First-principles data

| formula | case | functional | remark | electron Schottky barrier height shift, doped minus undoped [eV] |
|---|---|---|---|---|
| C in place of N at the interface of Pd(001) on GaN(0001) | 1.42×10¹⁴ per cm² | r2SCAN meta-GGA | a lone dopant may differ; an idealized interface; this method failed its lab check on Si and Ge | -0.02 |
| fluorine interstitial at the TiGe2(010)/Ge(001) interface | 1.24×10¹⁴ per cm² | HSE06 hybrid DFT | another sort of site lies lower; an idealized interface; the same calculation in r2SCAN failed its lab check | 0.03 |